Computed values

Compound & Space group & Method & Fraction of the CBM spin texture along a single axis (HSE06) [%] & HSE06 spin splitting at the conduction band minimum [meV] & HSE06 band-gap energy (SOC included) [eV] & HSE06 spin-splitting energy ΔE at the VBM [meV] & CBM k-linear spin-splitting strength (HSE06+SOC) [eV Å] & Overall single-axis fraction of the CBM spin texture (HSE06) [%] \\
\hline
BiZn(OH)Te2·3H2O & Cm & HSE06 with spin-orbit coupling & 57 & 76 & 0.71 & 192 & 1.33 & 57 \\